Calculated properties

1. HoFeTeO6 [P-31c]: r2SCAN+U (remark: 4f levels left out) theoretical energy gap 2.81 eV
2. NiPbBr6 [No. 148]: HSE theoretical energy gap 0.76 eV